monoclinic C2O12P2Sn4 in P2_1/c, P 2p core level, reference: CoP, in space group 62 by r²SCAN -> binding energy from the valence band top 131.93 eV, binding energy shift 2.43 eV, initial state part of the shift 0.00 eV, screening part of the shift 2.43 eV
tetragonal BaO2 in I4/mmm, O 1s core level, reference: IrO2, in space group 136 by r²SCAN -> binding energy from the valence band top 530.57 eV, binding energy shift 0.57 eV, initial state part of the shift -1.43 eV, screening part of the shift 2.00 eV
orthorhombic ordered Mg0.5Zn0.5O in Pmc2_1, Mg 2p core level, reference: magnesium, in space group 194 by r²SCAN -> binding energy from the valence band top 47.64 eV, binding energy shift -1.86 eV, initial state part of the shift -4.11 eV, screening part of the shift 2.24 eV
triclinic BaCuO7P2 in P-1, Ba 3d5/2 core level by HSE -> binding energy from the valence band top 773.24 eV
ilmenite MgO3Ti, Mg 2p3/2 core level by HSE -> binding energy from the valence band top 46.42 eV
trigonal ordered MoSe0.5S1.5 in P3m1, Se 3d core level, reference: 2H-NbSe2, in space group 194 by r²SCAN -> binding energy from the valence band top 54.09 eV, binding energy shift 0.99 eV, initial state part of the shift 0.67 eV, screening part of the shift 0.32 eV
tetragonal BMg3N3 in P4/mmm, N 1s core level, reference: TiN, in space group 225 by r²SCAN -> binding energy from the valence band top 396.81 eV, binding energy shift -0.36 eV, initial state part of the shift -1.67 eV, screening part of the shift 1.31 eV
orthorhombic InN4PZn2 in Pmn2_1, In 3d5/2 core level by HSE -> binding energy from the valence band top 440.62 eV
Zn2PN3 in Cmc21, Zn 2p core level, reference: zinc, in space group 194 by r²SCAN -> binding energy from the valence band top 1020.56 eV, binding energy shift -1.24 eV, initial state part of the shift -2.78 eV, screening part of the shift 1.55 eV
rhombohedral FOY, Y 3d5/2 core level by HSE -> binding energy from the valence band top 153.41 eV
hexagonal GdInO3, O 1s core level, reference: IrO2, in space group 136 by r²SCAN -> binding energy from the valence band top 527.78 eV, binding energy shift -2.22 eV, initial state part of the shift -3.56 eV, screening part of the shift 1.34 eV
Cu2CdSnTe4 in I-42m, Cd 3d5/2 core level by HSE -> binding energy from the valence band top 402.62 eV
palmierite-type Ba3Nb2O8 in R-3m, O 1s core level, reference: IrO2, in space group 136 by r²SCAN -> binding energy from the valence band top 527.46 eV, binding energy shift -2.54 eV, initial state part of the shift -4.02 eV, screening part of the shift 1.48 eV
cubic ordered ZnSe0.75S0.25 in P-43m, S 2p core level, reference: 2H-TaS2, in space group 194 by r²SCAN -> binding energy from the valence band top 161.24 eV, binding energy shift 0.43 eV, initial state part of the shift -0.21 eV, screening part of the shift 0.64 eV
wolframite-type MgMoO4, O 1s core level by HSE -> binding energy from the valence band top 526.51 eV
orthorhombic N2OSi2 in Cmc2_1, N 1s core level by HSE -> binding energy from the valence band top 394.96 eV
α-Ga4GeO8, Ga 2p3/2 core level by HSE -> binding energy from the valence band top 1111.97 eV